DFT results

Within r²SCAN, Mg₂Ag₄Ga [P1] is found to have an E_hull of 45 meV atom⁻¹, a cohesive energy (E_coh) of 2.63 eV per atom, a density of states at the Fermi level of 0.27 per eV per atom, a Sommerfeld constant without mass enhancement of 4.41 mJ/(mol K²) and a mass density of 7.34 g cm⁻³. Y₄Ir₃Au [P4/mmm] was studied in r²SCAN, where its E_hull equals 23 meV atom⁻¹, its cohesive energy (E_coh) equals 6.03 eV per atom, its density of states at the Fermi level equals 0.50 per eV per atom, its Sommerfeld constant without mass enhancement equals 9.36 mJ/(mol K²), its mass density equals 11.34 g cm⁻³ and its formation energy with SOC equals -0.855 eV per atom. Within PBEsol+DMFT, Co₅Ir [C2/m] is found to have an electronic specific heat coefficient of 62.76 mJ/(mol K²). Within r²SCAN, CuAg3 [C2/m] is found to have an E_hull of 57 meV atom⁻¹, a cohesive energy (E_coh) of 3.07 eV per atom, a density of states at the Fermi level of 0.27 per eV per atom, a Sommerfeld constant without mass enhancement of 2.52 mJ/(mol K²) and a mass density of 10.15 g cm⁻³. Within PBEsol, CaMg₂Sb₂ [P3̄m1] (at 4 GPa) is found to have a lowest optical phonon frequency at Γ (imaginary shown as negative) of 85.73 cm-1, a mean linear thermal expansivity at 300 K of 10.04 ppm/K, a basal-plane linear expansion coefficient α_⊥ at 300 K of 8.580 ppm/K, a c-axis coefficient of thermal expansion (CTE) at 300 K of 12.97 ppm/K, a macroscopic Grüneisen parameter at 300 K of 1.162 and a Cp (300 K) of 118.00 J/(mol K). Within r²SCAN+U, RbNp₂Cl₈ [P1̄] is found to have an E_hull of 25 meV atom⁻¹, a density of states at the Fermi level of 0.45 per eV per atom, a Sommerfeld constant without mass enhancement of 11.7 mJ/(mol K²), a mass density of 4.79 g cm⁻³ and a Fermi-level DOS including spin-orbit effects of 0.54 per eV per atom. CuCdF₆ [R3̄] was studied in r²SCAN, where its E_hull equals 53 meV atom⁻¹, its cohesive energy (E_coh) equals 3.00 eV per atom, its density of states at the Fermi level equals 0.20 per eV per atom, its Sommerfeld constant without mass enhancement equals 3.84 mJ/(mol K²) and its mass density equals 4.70 g cm⁻³. Sc₂Si [P6̄2m] was studied in PET-OMat, harmonic, on a structure that the potential relaxed and DFT didn't, where its ω_upper/ω_lower of the lowest phonon gap (MLIP, 1 if none) equals 1.07, its zero-point energy from a machine-learned potential equals 36.5 meV atom⁻¹ and its S_vib (298 K, MLIP) equals 87.3 J/(mol K).